DFT results

1. P-3m1 Tm2O2S(0001) on I4/mcm SrS2(100): r2SCAN+rVV10 with HSE06 band edges (remark: 4f levels left out) valence band lineup (Tm2O2S measured from SrS2) -1.38 eV, conduction band lineup (Tm2O2S measured from SrS2) 0.378 eV
2. Na4Sc3VO8 (R-3m): r2SCAN+U energy above the hull (EAH) 12 meV/atom, density 3.71 g/cc
3. ScAl3(110) grown on InGaP2(100) [zincblende (110)]: r2SCAN+rVV10 shortest interatomic distance across the interface 2.67 Å, dipole-induced potential shift at the interface -1.14 eV
4. MgCaTe2 (P4/mmm): r²SCAN direction-averaged hole mass m_h (harmonic mean) 0.306 m0
5. GeBrI (C2/m): rVV10 computed direct band gap 1.950 eV
6. CsTaSe3 (P6_3mc): r2SCAN+rVV10 formation energy from the elements -1.17 eV/atom
7. YCrO3(110) grown on rhombohedral Ga2O3(10-11): r2SCAN+rVV10 ideal work of separation 2.84 J/m2, shortest interatomic distance across the interface 1.84 Å, dipole-induced potential shift at the interface -1.36 eV
8. Y4RuCl4 (C2/c): r2SCAN+rVV10 energy above the hull (EAH) 0.0 meV/atom, cohesion energy 5.04 eV/atom, density 4.27 g/cc